{"compound": "I-42d AgGaSe2(101) on I-42d ZnSnAs2(101)", "method": "HSE06", "remark": "this method missed its lab check", "VBO (AgGaSe2 − ZnSnAs2) [eV]": -1.13, "CBO (AgGaSe2 − ZnSnAs2) [eV]": -0.40}